Formula & Space group & Functional & Unit cell volume [Å³] & Number of formula units Z & Volume per atom [Å³] \\
\hline
Pt2In3Ga & P-4m2, no. 115 & LDA & 120.7 & 1 & 20.12 \\